Computed values

* Ba2Sb2O7 in No. 74: DFT-r2SCAN energy above hull 19 meV/atom, cohesive energy 4.88 eV/atom, density 6.42 g/cm³, formation energy with spin-orbit coupling -2.235 eV/atom
* Ba2MgBi2 in No. 72: r²SCAN+rVV10 energy above hull 0.0 meV/atom, cohesive energy 3.30 eV/atom, density 6.08 g/cm³, formation energy with spin-orbit coupling -1.004 eV/atom
* CaAgPuCl6 in No. 163: r²SCAN+rVV10 energy above hull 60 meV/atom, cohesive energy 4.03 eV/atom, density 4.13 g/cm³, formation energy with spin-orbit coupling -2.130 eV/atom
* SrCaSi in No. 216: DFT-r2SCAN energy above hull 62 meV/atom, cohesive energy 3.33 eV/atom, density 2.55 g/cm³